crystal	method	remark	n(633 nm)
a-In0.77Zn0.13Ge0.1Ox	r2SCAN with HSE06's shift	a learned potential made the glass	2.109